Calculated properties

CsZn2GaSe4 [I222] by PBEsol => lowest optical phonon at the zone centre (negative if imaginary) -46.54 cm⁻¹, mean electronic relative permittivity 5.683, long-wavelength refractive index (mean over directions) 2.384
β-gallium selenide [P6$_{3}$/mmc, #194], under biaxial strain of +1% in the (10-10) plane by PET-OMat-S+D3(BJ) (machine-learned potential) => lowest optical phonon at the zone centre (negative if imaginary) 15.71 cm⁻¹
PdLiIn$_{2}$ [Fm-3m, #225] by HSE06 => lowest optical phonon at the zone centre (negative if imaginary) 120.0 cm⁻¹
V6Mo [R-3], -3% biaxial strain in the (0001) plane by MACE-MPA-0 (machine-learned potential) => lowest optical phonon at the zone centre (negative if imaginary) 161.8 cm⁻¹
α-tungsten hexachloride, under an applied pressure of 8 GPa by rev-vdW-DF2 => lowest optical phonon at the zone centre (negative if imaginary) 121.9 cm⁻¹
Cu$_{2}$Al$_{3}$ [P-3m1, #164] by r2SCAN => lowest optical phonon at the zone centre (negative if imaginary) 129.8 cm⁻¹
eta-AuSn$_{4}$ [Ccce, #68], +1.6% axial strain along [001] at fixed cross-section by PET-OMat-S (machine-learned potential) => lowest optical phonon at the zone centre (negative if imaginary) 27.17 cm⁻¹
BaPdPb$_{3}$ [I4mm, #107] by PET-OMat-S (machine-learned potential) => lowest optical phonon at the zone centre (negative if imaginary) 40.56 cm⁻¹
VSe (vanadium monoselenide) [P6$_{3}$/mmc, #194], +2% axial strain along [0001] at fixed cross-section by MACE-MPA-0 (machine-learned potential) (remark: not the ground state) => lowest optical phonon at the zone centre (negative if imaginary) 153.3 cm⁻¹
YLuInO$_{2}$ [I4mm, #107] by HSE06 => lowest optical phonon at the zone centre (negative if imaginary) 54.46 cm⁻¹
W$_{3}$Mn [Fm-3m, #225] by r2SCAN => lowest optical phonon at the zone centre (negative if imaginary) 159.4 cm⁻¹
ordered IrPTe$_{0.25}$Se$_{0.75}$ [R3, #146] by HSE06 => lowest optical phonon at the zone centre (negative if imaginary) 126.0 cm⁻¹
ordered In$_{0.25}$Ga$_{0.25}$Al$_{0.5}$N [R-3m, #166], -1% strain applied along the [0001] axis by r2SCAN => lowest optical phonon at the zone centre (negative if imaginary) 123.0 cm⁻¹, mean lattice thermal conductivity at 300 K 11.73 W/(m K), lattice thermal conductivity across the c axis at 300 K 12.77 W/(m K), lattice thermal conductivity along the c axis at 300 K 9.666 W/(m K), mean lattice thermal conductivity at 300 K with a single isotope of each element 11.77 W/(m K)
SC16 aluminum arsenide by r2SCAN => lowest optical phonon at the zone centre (negative if imaginary) 93.05 cm⁻¹
ZnAl$_{2}$SeTe$_{3}$ [P1, #1] by PET-MAD-S 1.6+D3(BJ) (machine-learned potential) => lowest optical phonon at the zone centre (negative if imaginary) 67.13 cm⁻¹
Ca2Sc2O5 [C2/m] by r2SCAN => lowest optical phonon at the zone centre (negative if imaginary) 156.8 cm⁻¹, mean electronic relative permittivity 3.910, long-wavelength refractive index (mean over directions) 1.977
PbBi2S4 [R-3m] by LDA => lowest optical phonon at the zone centre (negative if imaginary) 38.01 cm⁻¹
Cs$_{2}$SeCl$_{4}$Br$_{2}$ [I4/mmm, #139], (001)-plane biaxial strain: +3%, cell clamped out of plane by PBEsol => lowest optical phonon at the zone centre (negative if imaginary) 32.59 cm⁻¹, mean electronic relative permittivity 3.569, long-wavelength refractive index (mean over directions) 1.889, birefringence (extraordinary less ordinary index) 0.099
BaCdOSe [P6$_{3}$mc, #186], under biaxial strain of +0.75% in the (0001) plane by r2SCAN+D4 => lowest optical phonon at the zone centre (negative if imaginary) 43.43 cm⁻¹, mean electronic relative permittivity 4.965, long-wavelength refractive index (mean over directions) 2.228, birefringence (extraordinary less ordinary index) -0.224
Ga2AlB3N2As4 [Cm] by r2SCAN => lowest optical phonon at the zone centre (negative if imaginary) 72.13 cm⁻¹
SrRhO6I [P312] by SevenNet-0+D3(BJ) (machine-learned potential) => lowest optical phonon at the zone centre (negative if imaginary) 112.9 cm⁻¹
MgIrGa [I4mm, #107] by HISS (remark: doubtful: differences from other cells or methods may come from unequal k-meshes, smearings or other settings) => lowest optical phonon at the zone centre (negative if imaginary) 179.1 cm⁻¹
Sr$_{2}$SeH$_{2}$ [I4/mmm, #139] by PET-MAD-S 1.6+D3(BJ) (machine-learned potential) => lowest optical phonon at the zone centre (negative if imaginary) 104.8 cm⁻¹
AgCuSn [Imm2, #44] by PBEsol => lowest optical phonon at the zone centre (negative if imaginary) 83.75 cm⁻¹
BaRuAs [P4/nmm], +2% biaxial strain in the (001) plane, other dimensions held by PET-OMat-S (machine-learned potential) => lowest optical phonon at the zone centre (negative if imaginary) 59.16 cm⁻¹
La$_{3}$Fe$_{2}$N$_{6}$ [I4/mmm, #139] by PET-OMat-S (machine-learned potential) => lowest optical phonon at the zone centre (negative if imaginary) 82.20 cm⁻¹
Zr2MoTiSi4 [Pm] by PBEsol => lowest optical phonon at the zone centre (negative if imaginary) 139.3 cm⁻¹
Sc$_{4}$Al$_{3}$N$_{7}$ [R-3m, #166] by PBEsol => lowest optical phonon at the zone centre (negative if imaginary) 108.5 cm⁻¹, mean lattice thermal conductivity at 300 K 19.20 W/(m K), lattice thermal conductivity across the c axis at 300 K 19.67 W/(m K), lattice thermal conductivity along the c axis at 300 K 18.25 W/(m K), mean lattice thermal conductivity at 300 K with a single isotope of each element 19.20 W/(m K)
Y$_{4}$GaSi$_{3}$ [Cm, #8] by HSE06 => lowest optical phonon at the zone centre (negative if imaginary) 110.2 cm⁻¹
Ga$_{2}$PN [P-4m2, #115] by r2SCAN => lowest optical phonon at the zone centre (negative if imaginary) 135.3 cm⁻¹, mean lattice thermal conductivity at 300 K 45.10 W/(m K), lattice thermal conductivity across the c axis at 300 K 45.79 W/(m K), lattice thermal conductivity along the c axis at 300 K 43.74 W/(m K), mean lattice thermal conductivity at 300 K with a single isotope of each element 46.59 W/(m K)
Sn$_{2}$TiSe$_{6}$ [C2/m, #12] by r2SCAN+rVV10 => lowest optical phonon at the zone centre (negative if imaginary) -109.6 cm⁻¹
AlGaTe3 [Cc] by PET-OMat-S (machine-learned potential) => lowest optical phonon at the zone centre (negative if imaginary) 35.34 cm⁻¹